DFT results

rhombohedral C3Sn2Zr5 (space group #166); r2SCAN; imaginary part of the dielectric constant due to interband transitions at 0.5 eV 39; imaginary part of the dielectric constant due to interband transitions at 0.75 eV 28; imaginary part of the dielectric constant due to interband transitions at 1 eV 25; imaginary part of the dielectric constant due to interband transitions at 1.25 eV 22; imaginary part of the dielectric constant due to interband transitions at 1.5 eV 19; imaginary part of the dielectric constant due to interband transitions at 2 eV 18
rhombohedral PtSe6Ti3 (space group #148), neutral Pt antisite on the Se site (Pt_{Se}), 30-atom cell, from the pure elements; r2SCAN+SOC (remark: doubtful: it includes the strain energy of another functional's geometry); ΔEf 1.62 eV
rhombohedral Ca3Cu6La2 (space group #166); r2SCAN+rVV10; net magnetic moment μ 0.00 μ_B/atom
tetragonal BiBrCa4Te2 (space group #139), at 2 GPa; PBEsol; calculated Eg^dir 0.766 eV
cubic CoGaNiSc (space group #216); r2SCAN; N_3d(EF) of Sc in states/(eV·Sc atom) 0.39; N_3d(EF) of Co in states/(eV·Co atom) 0.27; N_3d(EF) of Ni in states/(eV·Ni atom) 0.32; N_4s(EF) of Ga in states/(eV·Ga atom) 0.021; N_4p(EF) of Ga in states/(eV·Ga atom) 0.24
P42/n Nb3Si(100) on Pm-3m YbIn(100); r2SCAN+rVV10; work of separation W_sep 2.89 J/m^2; shortest interatomic distance across the interface 2.72 angstrom; work function of Nb3Si minus that of YbIn -0.503 eV
rhombohedral Ga7S10 (space group #155), at 600 K; r2SCAN; median free path ℓ of the phonons that carry heat 86 nm; median group velocity of heat-carrying phonons 2.3 km/s; median lifetime of heat-carrying phonons 30 ps
trigonal Ag4Cl5Li (space group #156); r2SCAN+rVV10; electron mass m* in the basal (ab) plane 0.42 mₑ; effective mass of electrons along the crystallographic c axis 42 mₑ
nickel ditelluride (0001) on boron arsenide (110); r2SCAN+rVV10 with HSE06 band edges (remark: this method failed a lab check: a barrier's change between two metals on one substrate); electron barrier height 1.31 eV; hole barrier height 0.44 eV
orthorhombic Al10Fe2Y (space group #63); r2SCAN; electric field gradient Vzz at Y 0.76 ×10²¹ V/m²; quadrupole asymmetry parameter for yttrium 0.54; electric field gradient Vzz at Fe 0.88 ×10²¹ V/m²; quadrupole asymmetry parameter for iron 0.48
CuTcF7 (space group C2/c); HSE06; calculated E_gap 2.30 eV
rhombohedral Mg4O3S5 (space group #146); r2SCAN+D3(BJ)-ATM; mean high-frequency relative permittivity 4.952; n∞ (orientational average) 2.225; birefringence Δn (ne − no) 0.146
orthorhombic S3TeTl2 (space group #62); r2SCAN; calculated density 6.08 g/cm3; ΔE vs. competing phases -35 meV/atom; atomization energy per atom 2.83 eV atom⁻¹
orthorhombic Br2Cl2CuRb2 (space group #64); r2SCAN+rVV10; highest phonon frequency ω_max 314 cm-1; highest zone-center longitudinal optical phonon frequency 314 cm-1; centroid of the phonon DOS 114 cm-1; Debye temperature from the first moment of the phonon density of states 218 K; max. phononic bandgap width 39 cm-1; zero-point energy correction 21.1 meV/atom
tetragonal AgIn3Ti4 (space group #139); r2SCAN; shear elastic modulus 59.0 GPa; modulus of elasticity in tension 148 GPa; lateral contraction ratio ν 0.26; calculated density 7.12 g/cm3; bulk modulus B 103 GPa; A^U 0.88
orthorhombic CuGa4Ni (space group #69); MS2; density of states within about 0.4 eV of the Fermi energy 0.423 states/eV per atom
trigonal Al2OTi6 (space group #164); r2SCAN; average interband dielectric loss factor ε″ over the 800–2500 nm band 39
orthorhombic In4S3 (space group #58); strained cells' levels (r2SCAN, without spin-orbit coupling); deformation potential constant for holes 2.7 eV
hexagonal Cd3RhY10 (space group #194); r2SCAN; N_4d(EF) of Y in states/(eV·Y atom) 0.87; N_4d(EF) of Rh in states/(eV·Rh atom) 0.11; N_4d(EF) of Cd in states/(eV·Cd atom) 0.015
Hf2Zr3C5 (space group C2/m), (100) surface, 19.0 Å film; r2SCAN; E_surf 3.93 J/m^2
HfVB3 (space group Cmcm); r2SCAN; density of states at the Fermi level with spin-orbit coupling 0.18 per eV per atom; E_coh (SOC) 6.77 eV atom⁻¹
triclinic CdC2O2N2H6I2 (space group #2); r2SCAN+rVV10; electric field gradient Vzz at Cd 3.10 ×10²¹ V/m²; quadrupole asymmetry parameter for cadmium 0.39; electric field gradient Vzz at C 4.25 ×10²¹ V/m²; quadrupole asymmetry parameter for carbon 0.56; electric field gradient Vzz at O -11.2 ×10²¹ V/m²; quadrupole asymmetry parameter for oxygen 0.77
trigonal CuPd2Te6 (space group #162); r2SCAN+rVV10; abs(CQ) for Pd 25.2 MHz; highest nuclear quadrupole resonance frequency of palladium 7.56 MHz; electric field gradient Vzz at Te 12.0 ×10²¹ V/m²; quadrupole asymmetry parameter for tellurium 0.40
orthorhombic Li2PbSSe2 (space group #36); PBEsol; elastic Debye temperature θD 160.1 K
NbIr3/β-Ga2O3(100) Schottky contact; r2SCAN with HSE06 band edges (remark: this method failed its lab check); electron barrier height 0.92 eV; hole barrier height 3.26 eV
melt-quenched amorphous B18.6Na8.1Si8.1Ge5.7O59.5; r2SCAN+rVV10 (remark: a learned potential made the glass); mass density (ρ) 2.507 g/cm3; modulus of elasticity in tension 34.311 GPa; mean coordination of the cations 3.958; mean nearest-neighbour bond distance 1.787 angstrom; formation energy -2.451 eV atom⁻¹
rhombohedral Ge2La2Se (space group #166); r2SCAN+SOC; heat of formation -1.38 eV atom⁻¹
orthorhombic BaCu2P4 (space group #70), on the lattice of BaAu2P4; HSE06; calculated E_gap 0.70 eV
tetragonal BNdPt3 (space group #99); r2SCAN; volume-normalized absorption cross section of a small nanosphere in water (400–700 nm) 12 μm²/μm³; volume-normalized absorption cross section of a small nanosphere in water (700–1350 nm) 2.9 μm²/μm³
triclinic AgO9P3Sr (space group #2); r2SCAN; electric field gradient Vzz at Ag 6.10 ×10²¹ V/m²; quadrupole asymmetry parameter for silver 0.47; electric field gradient Vzz at Sr 4.63 ×10²¹ V/m²; quadrupole asymmetry parameter for strontium 0.49; abs(CQ) for Sr 34.1 MHz; highest nuclear quadrupole resonance frequency of strontium 5.58 MHz
monoclinic LaMn7O12; r2SCAN+U; dNN(Mn–O) 1.94 angstrom; dNN(La–O) 2.63 angstrom
SnGe3 (space group C2), neutral Ge vacancy (site 3 of 5), 36-atom cell, Sn-rich; SCAN (remark: doubtful: it includes the strain energy of another functional's geometry); ΔEf 2.21 eV